First-principles data

GGA-PBEsol run on MoMnFeAl (P4mm), +3.6% biaxial strain parallel to (100) finished: volume = 12.8 A^3/atom
GGA-PBEsol run on Hf4CoAg (P4/mmm) finished: isotropic aggregate V_S = 2.126 km/s, Θ_D (elastic) = 267.7 K
r2SCAN+U run on Cu3MgMn4O12 (Im-3) finished: μ_0M = 0.57 T
r2SCAN+rVV10 run on Sb4Se3S3 (P21/m) finished: E_f = -0.30 eV/atom
r²SCAN run on Ti4Ag3Hg (I4/mmm) finished: lowest zone-center optical phonon frequency (negative if imaginary) = 82.29 cm^-1
r²SCAN run on PtSnO4 (P2/m) finished: E above hull = 27 meV per atom, cohesive energy E_c = 4.60 eV/atom, ρ_calc = 9.10 g/cm^3, formation energy with SOC = -1.235 eV/atom
SCAN run on ordered Ga0.125Al0.875N (P3m1) finished: volume = 10.5 A^3/atom
r2SCAN+rVV10 run on CaI2·2H2O (C2/m) (remark: without LO-TO splitting) finished: highest-frequency Γ mode without LO–TO splitting = 3613 cm^-1
r²SCAN run on YZrAs2 (P4/mmm) finished: ω_p = 4.78 eV, √⟨v_F²⟩ = 7.28 ×10⁵ m/s, interconnect figure of merit ρλ = 16.0 ×10⁻¹⁶ Ω m², ω_p,min = 4.62 eV, largest principal plasma frequency = 5.09 eV, resistivity × MFP along the best axis = 14.5 ×10⁻¹⁶ Ω m²
r2SCAN with HSE06 band edges run on Ge2ON2 (Cmc21), hydrogen interstitial, in the growth limit that most favours this defect finished: E_f(q = +1, E_F = E_VBM) = -1.80 eV, E_f(q = -1, E_F = E_VBM) = 5.64 eV
HSE run on SnGeOF2 (C2/m) finished: computed electronic band gap = 3.72 eV
rev-vdW-DF2 run on GeS2 (P42/nmc), cobalt-for-germanium substitution, substitution level 1/8 (remark: doubtful) finished: energy of substitution = 1.22 eV
HSE run on PdTi3Te6 (R-3) finished: computed SOC-corrected band gap = 0.00 eV
r2SCAN + SOC run on La6MnSb2 (P-62m) finished: orbital magnetic moment of manganese with spins along the a axis = -0.019 Bohr magnetons
r²SCAN run on La5InAl5 (P-6m2) finished: density of electronic states at ε_F = 0.68 per eV per atom
r2SCAN+rVV10 run on Ta8Os (R-3), (11-23) surface finished: WF = 4.87 eV
HSE run on LuBiO4 (P2/c) (remark: doubtful) finished: lowest zone-center optical phonon frequency (negative if imaginary) = 35.91 cm^-1
r²SCAN run on ordered V2Ga0.5Al0.5 (P4/mmm) finished: average V Bader charge = 0.22 e, average Ga Bader charge = -0.78 e, average Al Bader charge = -0.08 e
GGA-PBEsol run on BeLiVO4 (I-4), (100)-plane biaxial strain: +2.25%, cell clamped out of plane finished: static dielectric constant κ = 8.2
r2SCAN+rVV10 run on C11H11N3O (P21) finished: occupation n_2p per N atom = 3.4, occupied N 2p band center relative to the valence band maximum = -5.51 eV
GGA-PBEsol run on Na2SrBiF (P4/mmm) (remark: without LO-TO splitting) finished: highest-frequency Γ mode without LO–TO splitting = 208 cm^-1
r²SCAN run on BaAuGe (P213) finished: occupation n_5p per Ba atom = 6.0, DOS-weighted average of E − E_F over occupied Ba 5p states = -13.91 eV, occupation n_5d per Au atom = 9.6, DOS-weighted average of E − E_F over occupied Au 5d states = -4.96 eV, occupation n_4s per Ge atom = 1.7, DOS-weighted average of E − E_F over occupied Ge 4s states = -8.42 eV
r2SCAN+rVV10 run on C4H7N8NaO3 (P-1) finished: Na-site V_zz = 0.59 ×10²¹ V/m², EFG asymmetry (Na) = 0.68, magnitude of C_Q(Na) = 1.48 MHz, highest nuclear quadrupole resonance frequency of sodium = 0.796 MHz
MACE-MPA-0 (machine-learned potential) run on PtAg2Cu4 (I4/mmm) (remark: without LO-TO splitting) finished: highest-frequency Γ mode without LO–TO splitting = 227 cm^-1